{"formula": "intermetallic Rh2Cu5", "sg": "C2/c, No. 15", "case": "(001) face, 10.0 Å slab", "xc": "HSEsol", "average DOS within approximately ±0.2 eV of the Fermi level [states/eV per atom]": 0.362}